{"compound": "Ca2MgZn3", "space_group": "R-3m", "method": "DFT (r2SCAN)", "N_3d(EF) of Ca in states/(eV·Ca atom)": 0.81, "N_3d(EF) of Zn in states/(eV·Zn atom)": 0.007}
{"compound": "rhombohedral LaCuGaAl", "space_group": "R3m", "method": "DFT (r2SCAN)", "Ga-site field-gradient asymmetry parameter": 0.00, "Ga quadrupolar coupling constant CQ (absolute value) [MHz]": 1.12, "highest NQR transition frequency for Ga [MHz]": 0.558, "electric field gradient Vzz at Al [×10²¹ V/m²]": -0.13, "Al-site field-gradient asymmetry parameter": 0.00, "Al quadrupolar coupling constant CQ (absolute value) [MHz]": 0.474}